First-principles data

BaBi5 [C2/m] / HSE06 / unit cell volume 415.8 Å³ / number of atoms in the cell 12